We ran r2SCAN+rVV10 on Ir2 O7 Ti1 (Cmmm, orthorhombic) and found that its total magnetic moment is 0.00 μB per formula unit. We ran r²SCAN on Er4CdS2 (Cmcm) (remark: 4f moments left out) and found that its net moment per formula unit is 0.00 μB. When Au2 Pr2 Sn1 (P4/mbm, tetragonal) is calculated with GGA-PBEsol (remark: another spin order may be lower), the net magnetic moment is 4.52 μB/formula unit. We ran DFT-LDA on VPtS4 (C2/m) (remark: another spin order may be lower) and found that its net moment per formula unit is 0.70 μB. When Na2PdH4 (I4/mmm) is calculated with r2SCANh, the total magnetic moment per formula unit is 0.00 μB. When La5AuTe4 (I4/m) is calculated with r2SCAN+rVV10, the total magnetization is 0.00 μB per formula unit. We ran r²SCAN on Li4GeO3(O2) (C2/m) and found that its magnetic moment is 0.00 μB/formula unit. When Cu4AlGaO7 (P63/mmc) is calculated with revTPSS (remark: another spin order may be lower), the total spin moment per formula unit is 3.47 μB. When Hf1 O6 Sr2 Ti1 (P21/c, monoclinic) is calculated with r2SCAN+U, the net moment per formula unit is 0.00 μB. We ran r²SCAN on Be1 Ca1 Sm3 (Pm-3m, cubic) (remark: 4f moments left out) and found that its net magnetisation per formula unit is 1.13 μB. We ran r²SCAN on Ge1 O8 Si3 (P3221, trigonal) and found that its total magnetic moment is 0.00 μB per formula unit. We ran r²SCAN on Be3 La2 Si1 (P6/mmm, hexagonal) and found that its net magnetic moment is 1.85 μB/formula unit. When Co1 O6 Pb1 Ru1 (P312, trigonal) is calculated with HSEsol, the total magnetization is 1.08 μB per formula unit. We ran r²SCAN on K1 Nb5 O13 (Pbcm, orthorhombic) and found that its total spin moment per formula unit is 0.00 μB. When Ga2 La1 P3 (P21/m, monoclinic) is calculated with r2SCAN+rVV10, the magnetic moment is 0.00 μB per formula unit. When Ag3 Au3 Ge10 P12 (R3m, rhombohedral) is calculated with r²SCAN, the total spin moment is 0.00 μB per formula unit. When Co1 Ga1 Hf1 Rh1 (F-43m, cubic) is calculated with r²SCAN (remark: other calculations of this phase find no net moment), the total magnetic moment is 1.01 μB/formula unit. We ran r²SCAN on MgCo6GaC2 (Fm-3m) and found that its total spin moment per formula unit is 5.61 μB. When B1 Cu1 S3 (P21/c, monoclinic) is calculated with r²SCAN, the net magnetisation per formula unit is 0.00 μB. We ran r2SCAN+rVV10 on Sc2GeSe4 (R-3m) and found that its magnetic moment per formula unit is 0.00 μB. When B1 H4 Pd5 (C2/m, monoclinic) is calculated with r²SCAN, the total spin moment is 0.00 μB per formula unit. We ran r²SCAN on CuMgMo2N3 (Pm) and found that its magnetic moment is 0.00 μB per formula unit. We ran r²SCAN on In7 Pt2 Pu1 (I4/mmm, tetragonal) and found that its magnetic moment per formula unit is 0.00 μB. We ran r2SCAN+U on Fe7 O24 P6 (P-1, triclinic) and found that its net magnetic moment is 0.00 μB per formula unit. We ran r2SCAN+rVV10 on B1 C1 Pd1 Y1 (P4/nmm, tetragonal) and found that its net magnetic moment is 0.00 μB per formula unit. We ran HSE on La3 Nb1 O7 (Pnma, orthorhombic) and found that its net moment is 0.00 μB/formula unit. When Fe2 Ti1 Zn1 (I4/mmm, tetragonal) is calculated with r²SCAN, the magnetic moment per formula unit is 3.78 μB. When Sr4Sn12GeO15 (P3) is calculated with HSE, the net moment per formula unit is 0.00 μB. When TiCrSn (Pnma) is calculated with GGA-PBE, the total magnetic moment is 0.17 μB/formula unit. We ran r²SCAN on CuRhSe2 (R3m) and found that its magnetic moment is 0.00 μB per formula unit. We ran rev-vdW-DF2 on Br1 Ge1 I1 (Pmmn, orthorhombic) and found that its magnetic moment per formula unit is 0.00 μB. When Au2 In1 Sn2 (P63mc, hexagonal) is calculated with r²SCAN, the total magnetic moment is 0.00 μB/formula unit.